DFT (r2SCAN) run on tetragonal Ru₂SnGe (P4/mmm) finished: single-crystal elastic constant C11 = 369 GPa, single-crystal elastic constant C12 = 106 GPa, single-crystal elastic constant C13 = 155 GPa, single-crystal elastic constant C33 = 320 GPa, single-crystal elastic constant C44 = 29.5 GPa, single-crystal elastic constant C66 = 42.7 GPa
DFT (r2SCAN) run on tetragonal HfZr₂Ni₄Bi₄ (I4̄2m) finished: V/N = 21 Å^3/atom
r²SCAN+SOC run on trigonal RhPt₂Ge₂ (P3̄m1) finished: formation energy per atom = -0.3 eV per atom
r²SCAN+U shifted to the HSE06 gap run on triclinic Mg₂Cr₂O₇ (P1̄) finished: refractive index in the long-wavelength limit = 2.16, high-frequency dielectric constant ε∞ = 4.66, real part of the complex refractive index at 589 nm = 2.31, double refraction at long wavelengths = 0.109, birefringence (λ = 589 nm) = 0.399, direct optical absorption onset E_onset at 1 μm⁻¹ = 1.85 eV
hybrid DFT (HSE06) run on rhombohedral Sr₆YRh(BO₃)₆ (R3̄) finished: high-frequency dielectric constant ε∞ = 3.16, refraction index = 1.78, birefringence Δn = 0.040, R (below Eg) = 0.079, electronic contribution to the polarizability = 39.4 Å³ per formula unit
r²SCAN+rVV10 run on Ca(001)/Al-terminated V₂AlC(0001) interface finished: W_sep = 1.60 J m⁻², Wad (capped at 2γ_metal) = 1.10 J m⁻², contact angle = 0 deg, interlayer distance at the interface = 2.64 Å
hybrid DFT (HSE06) run on monoclinic C₆H₁₃Cl₃CoN₂ (P2₁) finished: theoretical energy gap = 4.7 eV
r²SCAN0 run on tetragonal Mg₃BN₃ (P4/mmm) finished: theoretical energy gap = 2.3 eV
r²SCAN+U run on trigonal MgNi₂O₃ (P3̄m1), at a temperature of 300 K finished: median heat-carrier MFP = 53 nm, thermal-conductivity-weighted median phonon group velocity = 4.1 km s⁻¹, median relaxation time of heat-carrying phonons = 12 ps
r²SCAN+rVV10 run on cubic Cs₂IrCl₆ (Fm3̄m) finished: energy above the ground-state hull = 0.0 meV/atom, cohesive energy of the solid = 3.45 eV per atom, density = 4.31 g/cc, formation energy E_f calculated with spin–orbit coupling (SOC) = -1.578 eV per atom
r²SCAN+rVV10 run on hexagonal Y₇P₃ (P6₃mc) finished: plasma frequency = 1.47 eV, √⟨v_F²⟩ = 1.75 ×10⁵ m/s, ρλ = 43.4 ×10⁻¹⁶ Ω m², plasma frequency along the direction where it is lowest = 1.15 eV, highest plasma frequency ωp in any direction = 1.95 eV, best-axis ρλ = 25.6 ×10⁻¹⁶ Ω m²
DFT (r2SCAN) run on V4Ir2CN (P-3m1) finished: total DOS at the Fermi energy calculated with SOC = 0.53 per eV per atom, E_coh (SOC) = 6.25 eV per atom
r²SCAN with HSE06 band edges run on monoclinic Cd₂Si₂AsP₃ (C2), substitutional oxygen on the arsenic site, in the growth limit that most favours this defect (remark: further charges may be stable) finished: defect formation energy E^f for a mid-gap Fermi level = 2.14 eV
r²SCAN+rVV10 run on triclinic ZnIn₂Se₃S (P1) finished: single-crystal elastic constant C11 = 54.0 GPa, single-crystal elastic constant C12 = 33.9 GPa, single-crystal elastic constant C13 = 30.5 GPa, single-crystal elastic constant C22 = 54.7 GPa, single-crystal elastic constant C23 = 30.4 GPa, single-crystal elastic constant C33 = 56.1 GPa
r²SCAN+rVV10 run on cubic LaH₂(111) on top of orthorhombic AlGaN₂(010) [wurtzite (10-10)] finished: shortest nearest-neighbor distance across the interface = 1.67 Å, dipole potential step across the interface = -1.55 eV
r²SCAN+U run on MnSc2SnO6 (R3) finished: vibrational Helmholtz free energy at 50 K = 65 meV/atom, vibrational Helmholtz free energy at 100 K = 64 meV/atom, vibrational Helmholtz free energy at 200 K = 57 meV/atom, vibrational Helmholtz free energy at 298 K = 42 meV/atom, vibrational Helmholtz free energy at 600 K = -41 meV/atom, vibrational Helmholtz free energy at 1000 K = -206 meV/atom